Computed values

crystal	space group	functional	strongest IR peak position [cm⁻¹]	integrated IR intensity (strongest peak) [km/mol]	total intensity of the IR-active modes [km/mol]	highest polar longitudinal optical phonon frequency [cm⁻¹]
tetragonal SnFeSbO$_6$	P4$_2$nm	r2SCAN+U and HSE06	441	2503	7881	765
CaLu2S4	Pnma	r2SCAN	201	876	3306	342
monoclinic Ag$_2$SeO$_3$	P2$_1$/c	r2SCAN	644	686	2345	757
wurtz-stannite CdLi$_2$GeO$_4$	-	r2SCAN	708	653	3966	802